Simulation summary

r²SCAN run on PrCo4B [P6/mmm, No. 191] finished: width of hyperbolic range = 0.00 eV, mean interband ε2 from 800 to 2500 nm = 46
r²SCAN run on FeCo2Al8 [Immm, No. 71], (001) surface, 5.3 Å thick film (remark: not the ground state; doubtful: it includes the strain energy of another functional's geometry) finished: surface energy = 1.96 J/m2
r²SCAN run on K2IrCl4F2 [I4/mmm, No. 139] finished: net magnetic moment = 0.00 μB/atom
r²SCAN+U run on GdCrRuO6 [Cc, No. 9] finished: volume = 12.2 Å³/atom
r²SCAN+rVV10 run on Sn4PSe3 [P2/c, No. 13] finished: states at the Fermi level per eV per atom of its element (Sn 5s) = 0.17, states at the Fermi level per eV per atom of its element (Sn 5p) = 0.17, states at the Fermi level per eV per atom of its element (P 3p) = 0.40, states at the Fermi level per eV per atom of its element (Se 4p) = 0.27
a dielectric-dependent hybrid + SOC run on junction between β-Al0.25In0.25Ga1.5O3 and β-AlIn0.5Ga0.5O3 grown on β-AlIn0.5Ga0.5O3(−201) finished: electron barrier from the first layer into the second = 0.262 eV, theoretical first layer's gap = 4.94 eV, theoretical second layer's gap = 5.14 eV
r²SCAN run on Mo5Mn [Cmmm, No. 65] finished: plasma frequency = 5.68 eV, rms Fermi velocity = 5.68 ×10⁵ m/s, resistivity times mean free path = 9.42 ×10⁻¹⁶ Ω m², lowest plasma frequency = 4.81 eV, highest plasma frequency = 6.12 eV, resistivity times mean free path along best axis = 8.00 ×10⁻¹⁶ Ω m²
r²SCAN run on Ho3Mn3Ga2Si [P-62m, No. 189] finished: rms displacement at 298 K (Si, c) = 0.077 Å, rms displacement at 298 K (Si, perpendicular to c) = 0.098 Å
r²SCAN run on Sc4Ir7Si6 [Im-3m, No. 229] finished: unscreened plasma energy of free electrons = 2.67 eV, sunlight absorbed by an opaque piece = 55 %, daylight through a 10 nm film = 20 %, mean interband ε2 from 800 to 2500 nm = 9.2
r²SCAN run on Ba3NiC4 [C2/m, No. 12] finished: mean interband ε2 from 800 to 2500 nm = 9.5
HSE06 run on amorphous SiO2, interstitial O, mean over sites (remark: this method missed its lab check; a learned potential made the glass; HSE06 spreads holes too much in silica; often inside a band) finished: vertical level above valence band (charge 0 to +1) = -0.30 eV, vertical level below conduction band (charge 0 to +1) = 7.79 eV, vertical level above valence band (charge -1 to -2) = 7.62 eV, vertical level below conduction band (charge -1 to -2) = -0.12 eV
r²SCAN run on Zr6ZnGa [Fm-3m, No. 225] finished: shear modulus = 52 GPa, Young's modulus = 133 GPa
GGA-PBEsol run on La2Ru4ZnSi3 [P-4m2] finished: formation energy = -0.63 eV/atom
r²SCAN+rVV10 run on AuSnTe [Pca2_1, No. 29] finished: electrons per atom (filled shells, Au 5d) = 9.5, band centre from the Fermi level (filled shells, Au 5d) = -5.23 eV, electrons per atom (filled shells, Sn 5s) = 1.7, band centre from the Fermi level (filled shells, Sn 5s) = -7.11 eV, electrons per atom (filled shells, Sn 5p) = 2.4, band centre from the Fermi level (filled shells, Sn 5p) = -3.59 eV
r²SCAN+rVV10 run on NaHg2InS4 [I-42m] finished: electrons per atom (filled shells, Hg 5d) = 10, band centre from the valence band top (filled shells, Hg 5d) = -6.11 eV, electrons per atom (filled shells, In 5s) = 0.9, band centre from the valence band top (filled shells, In 5s) = -6.53 eV, electrons per atom (filled shells, In 5p) = 1.6, electrons per atom (filled shells, S 3p) = 4.9
r²SCAN run on Ag2Ru2O7 [C2/m] finished: mean spins with what they induce (Ru) = 1.08 μB
r²SCAN+rVV10 run on CoNbTe2 [Cmce] finished: field gradient Vzz (Co) = -4.61 ×10²¹ V/m², field gradient's asymmetry (Co) = 0.99, quadrupole coupling size (Co) = 46.9 MHz, highest NQR line (Co) = 8.97 MHz, field gradient Vzz (Nb) = 8.59 ×10²¹ V/m², field gradient's asymmetry (Nb) = 0.22
r²SCAN run on wurtz-stannite Ag2MnSnS4 finished: rms displacement at 298 K (Ag, a) = 0.203 Å, rms displacement at 298 K (Ag, b) = 0.178 Å, rms displacement at 298 K (Ag, c) = 0.170 Å, rms displacement at 298 K (Mn, a) = 0.127 Å, rms displacement at 298 K (Mn, b) = 0.140 Å, rms displacement at 298 K (Mn, c) = 0.135 Å
r²SCAN+rVV10 with HSE06 band edges run on InAl2As3 [Cc], C on As's site, site 4a at 0.13 0.26 0.87 finished: transition level above valence band (0/-1) = 0.04 eV, transition level below conduction band (0/-1) = 1.99 eV
r²SCAN+rVV10 run on film of SiO2(101) [I-42d] on GaF3(0001), lattice match 3 finished: shortest distance across = 1.61 Å
r²SCAN+rVV10 run on Th2AsI2 [P-3m1, No. 164] finished: absorption of a small sphere in water (400 to 700 nm) = 18 μm²/μm³, absorption of a small sphere in water (700 to 1350 nm) = 16 μm²/μm³
r²SCAN run on Sn(SeO3)2 [Pa-3] finished: shear modulus = 26.1 GPa, Young's modulus = 64.6 GPa, Poisson ratio = 0.24, density = 4.45 g/cm³, hydrostatic bulk modulus = 41.0 GPa, universal anisotropy index = 2.1; vs observed: density 4.534 g/cm³ (α, cubic, single crystal, calculated from X-ray cell)
SCAN run on MgTl2SiSe4 [I-42m, No. 121] finished: theoretical smallest direct gap = 0.924 eV
r²SCAN run on ordered In0.25Al0.75Sb [I-42m, No. 121], neutral In-on-Al antisite defect (site 2 of 2), 32-atom host supercell, chemical potentials taken from the elemental phases finished: formation energy = 0.16 eV